Simulation summary

At the HSE06 hybrid DFT level, AgNi2IO6 (R3) (remark: not the ground state) shows a calculated band gap of 2.12 eV.

According to CAM-B3LYP, K4TlInCl6 (C2/m) (+0.5% isotropic strain within the (010) plane) has a calculated band gap of 7.02 eV.